{"compound": "MgW2MoN6", "space_group": "P1", "method": "DFT (r2SCAN)", "largest local moment [μB]": 0.58, "magnetisation μ0M [T]": 0.00, "E(lowest non-FM order) − E(FM) [meV per magnetic atom]": -21}